First-principles data

Mn3B4 (Immm), neutral B vacancy, site 4i at 0 0 0.43, B-rich
functional: DFT-r2SCAN
unrelaxed formation energy: 1.39 eV
change of net moment: -0.4 μB

Ag2GeS3 (Cmc21), V_Ag^×, Ag-rich growth conditions
functional: DFT-r2SCAN
unrelaxed formation energy: 1.11 eV

Bi3LaS6 (P21/m), V_Bi^×, 2e site (0.59, 0.25, 0.15), under Bi-rich conditions
functional: r²SCAN+rVV10
unrelaxed formation energy: 5.02 eV

Nb2MgS4 (Pnnm), V_Nb^×, Nb-rich growth conditions
functional: DFT-r2SCAN
unrelaxed formation energy: 4.93 eV